Crystal, Theory, Remark, Valence offset (film less substrate) [eV], Conduction offset (film less substrate) [eV]
aragonite-type LaBO3(101)/orthorhombic SrCO3(101), r2SCAN+rVV10 with HSE06 band edges, -, 0.15, 0.49
R-3m RbHoS2(0001) on P6/mmm Li3N(10-10), r2SCAN+rVV10 with HSE06 band edges, 4f levels left out, 0.06, 1.21
orthorhombic In4Se3(010)/orthorhombic SrSnO3(010), r2SCAN+rVV10 with HSE06 band edges, -, 3.13, 0.177
monoclinic HfSe3(001)/orthorhombic GdAlO3(001), r2SCAN+rVV10 with HSE06 band edges, 4f levels left out, 1.51, -4.50